{"compound": "tetragonal K2TiP2", "space_group": "P-4m2", "method": "DFT (r2SCAN)", "net magnetic moment [μB per formula unit]": 0.00}
{"compound": "orthorhombic Mg4Ni2MnO8", "space_group": "Pmmn", "method": "r2SCAN+U", "net magnetic moment [μB per formula unit]": 0.00}
{"compound": "monoclinic CsTiV2O7", "space_group": "P2/c", "method": "PBE+U", "remark": "another spin order may be lower", "net magnetic moment [μB per formula unit]": 1.00}
{"compound": "tetragonal PbLa2Sb2Te3", "space_group": "P4/nmm", "method": "r2SCAN+rVV10", "net magnetic moment [μB per formula unit]": 0.00}
{"compound": "orthorhombic MgTiMo2O6", "space_group": "Imm2", "method": "DFT (r2SCAN)", "net magnetic moment [μB per formula unit]": 0.00}
{"compound": "SrCuP", "space_group": "P63/mmc", "method": "hybrid DFT (HSE06)", "net magnetic moment [μB per formula unit]": 0.00}
{"compound": "orthorhombic Cs2V2Te2S", "space_group": "Cmmm", "method": "r2SCAN+rVV10", "net magnetic moment [μB per formula unit]": 0.00}
{"compound": "orthorhombic Ca2Cu2Ga", "space_group": "Immm", "method": "DFT (PBEsol)", "net magnetic moment [μB per formula unit]": 0.00}
{"compound": "tetragonal ZnPd2S3", "space_group": "I-4m2", "method": "DFT (r2SCAN)", "net magnetic moment [μB per formula unit]": 0.00}
{"compound": "Ca2Zr3S8", "space_group": "R-3m", "method": "DFT (r2SCAN)", "net magnetic moment [μB per formula unit]": 0.00}
{"compound": "cubic Na2ReCl6", "space_group": "Fm-3m", "method": "WC", "remark": "other calculations of this phase find no net moment", "net magnetic moment [μB per formula unit]": 3.00}
{"compound": "Sr2NiGa", "space_group": "Amm2", "method": "DFT (r2SCAN)", "net magnetic moment [μB per formula unit]": 0.00}